DFT results

ordered In0.2Ga0.8As0.4Sb0.6 (Imm2), -1% biaxial strain in the (001) plane
functional: DFT-r2SCAN
distance from arsenic to the furthest atom in its first coordination sphere: 2.646 angstrom
out-of-plane strain normal to (001): 0.893 %